## W₂MoVTe₈ (No. 156)
rev-vdW-DF2 results
volume of the unit cell: 304.2 Å³
number of atoms in the cell: 12
volume per atom: 25.35 Å³

## KBa4Nb3S12 (P1)
r2SCAN meta-GGA results
volume of the unit cell: 1271 Å³
number of formula units Z: 2

## Hf₃Sn (No. 223)
HSEsol results
volume of the unit cell (8 atoms): 169.5 Å³

## HfTaFe₆ (No. 187)
r2SCAN meta-GGA results
volume of the unit cell: 325.7 Å³
number of atoms in the cell: 24

## Ta₄N₂PAs (No. 187)
r2SCAN meta-GGA results
volume of the unit cell: 109.5 Å³
number of atoms in the cell: 8

## SrBaSSe (R3m)
optB88-vdW results
volume of the unit cell (hexagonal axes): 379.7 Å³
number of formula units Z: 3
volume per atom: 31.64 Å³

## Mo₃GeSi₅ (No. 8)
AM05 results
volume of the unit cell: 241.9 Å³
number of atoms in the cell: 18

## MnFe₂Co₃ (No. 123)
r2SCAN meta-GGA results
volume of the unit cell: 69.06 Å³
number of atoms in the cell: 6

## TiRu₆P₄ (No. 187)
LAK results
volume of the unit cell: 152.0 Å³
number of atoms in the cell: 11
volume per atom: 13.82 Å³

## InB₂AlN₄ (No. 115)
PET-OMat-S (machine-learned potential) results
volume of the unit cell: 73.39 Å³
number of formula units Z: 1

## h-magnesium monoxide
rigid-ion Morse (force field) results
volume of the unit cell: 45.21 Å³
number of formula units Z: 2

## Ru₃Pd₃Al₅Ga (No. 35)
PET-OMAD-S (machine-learned potential) results
volume of the unit cell: 324.9 Å³
number of atoms in the cell: 24

## full-Heusler TaFe₂Al
MACE-MPA-0 (machine-learned potential) results
volume of the unit cell: 206.8 Å³
number of atoms in the cell: 16

## KYTe2 (R-3m)
HSE06 hybrid DFT results
volume of the unit cell (hexagonal axes): 428.0 Å³
number of formula units Z: 3
volume per atom: 35.67 Å³

## rocksalt rubidium chloride (No. 225)
r2SCAN+rVV10 results
volume of the unit cell: 280.6 Å³
number of atoms in the cell: 8

## Ti₄CrMoFe₂ (No. 123)
MS-B86bl results
remark: doubtful: the cells may be in different spin or electronic states, so their differences needn't come from the stated change
volume of the unit cell (8 atoms): 110.4 Å³

## LaMoNAs (No. 129)
PET-OMat-S (machine-learned potential) results
volume of the unit cell (Z = 2): 143.2 Å³

## K₇NdIrTa₇O₂₄ (No. 1)
r2SCANh results
volume of the unit cell: 503.6 Å³
number of formula units Z: 1

## SrSn₂S₃ (No. 139)
HSE06 hybrid DFT results
volume of the unit cell: 307.1 Å³
number of formula units Z: 2

## CaNi₄GeP₂ (No. 123)
AM05 results
volume of the unit cell: 108.2 Å³
number of formula units Z: 1

## ScNiO₃ (No. 62)
PBE+U results
volume of the unit cell (20 atoms): 228.4 Å³
volume per atom: 11.42 Å³

## Ag₂Cu₃F₈ (No. 12)
DFT (PBEsol) results
volume of the unit cell: 350.3 Å³
number of atoms in the cell: 26

## CaSe₂ (No. 58)
DFT (PBEsol) results
volume of the unit cell (Z = 2): 169.7 Å³

## Ba₃Al₂N₄ (No. 52)
r2SCAN meta-GGA results
volume of the unit cell: 637.2 Å³
number of formula units Z: 4
volume per atom: 17.70 Å³

## Pb₃SnO (No. 221)
DFT-LDA results
volume of the unit cell (Z = 1): 120.9 Å³
volume per atom: 24.18 Å³

## Ba₂LuWO₆ (No. 12)
HISS results
volume of the unit cell: 284.9 Å³
number of formula units Z: 2

## Cu3SbSe3 (Pnma)
OFR2 results
volume of the unit cell: 563.4 Å³
number of formula units Z: 4

## Sr₃In₁₁ (No. 71)
r2SCAN meta-GGA results
volume of the unit cell: 796.6 Å³
number of atoms in the cell: 28

## V₃Cr₃BP₂ (No. 189)
r2SCAN meta-GGA results
volume of the unit cell (Z = 1): 99.72 Å³
volume per atom: 11.08 Å³

## Mg₆BiSbN (No. 216)
r2SCAN-L results
volume of the unit cell: 705.2 Å³
number of formula units Z: 4

## LiMgP (No. 186)
LAK results
volume of the unit cell: 109.1 Å³
number of formula units Z: 2

## NbVAl (No. 62)
r2SCAN meta-GGA results
volume of the unit cell: 191.3 Å³
number of formula units Z: 4